Simulation summary

PET-OMat-S (machine-learned potential) run on trigonal GeHfSe6Zr (space group P3m1, trigonal) finished: unit cell volume = 202.8 Å³, number of atoms in the cell = 9, volume per atom = 22.54 Å³
r²SCAN run on La2RuRh3P4 (space group P-4m2) finished: unit cell volume = 169.1 Å³, number of formula units Z = 1
AM05 run on monoclinic zinc phosphorus trisulfide (space group C2/m, monoclinic) (remark: it relaxed far from the starting structure) finished: unit cell volume (20 atoms) = 684.0 Å³
PET-OMAD-S (machine-learned potential) run on cubic PbSe4Sn3 (space group Pm-3m, cubic) finished: unit cell volume = 214.8 Å³, number of atoms in the cell = 8
SevenNet-l3i5+D3(BJ) (machine-learned potential) run on tetragonal O6Pb2TiZr (space group P4/mmm, tetragonal) finished: unit cell volume = 135.5 Å³, number of formula units Z = 1
PBEsol run on monoclinic Co3FePd4Pt (space group Cm, monoclinic) finished: unit cell volume = 236.3 Å³, number of atoms in the cell = 18, volume per atom = 13.13 Å³
PET-MAD-S 1.6+D3(BJ) (machine-learned potential) run on SiBr4 (space group P21/c) finished: unit cell volume = 664.4 Å³, number of formula units Z = 4, volume per atom = 33.22 Å³
LDA run on rhombohedral Pb4S3Se (space group R-3m, rhombohedral) finished: unit cell volume (hexagonal axes) = 602.2 Å³, number of atoms in the cell = 24
r²SCAN run on Ti4C2ON (space group R-3m) finished: unit cell volume (hexagonal axes, 24 atoms) = 237.6 Å³
HSE06 run on hexagonal Ag2BaSn3 (space group P6/mmm, hexagonal) finished: unit cell volume = 162.4 Å³, number of atoms in the cell = 6, volume per atom = 27.07 Å³
vdW-DF3-opt2 run on monoclinic KTa2Te4 (space group C2/m, monoclinic) finished: unit cell volume (14 atoms) = 410.1 Å³
PBEsol run on orthorhombic Ag3Cd (space group Cmcm, orthorhombic) finished: unit cell volume (16 atoms) = 277.4 Å³